Within HSE, CsRbK2Au2Bi2 in No. 6 (remark: doubtful: it includes the strain energy of another functional's geometry) is found to have an energy of mixing from CsK3Au2Bi2 and CsRb3Au2Bi2 in the Pm structure of 5.132 meV/atom.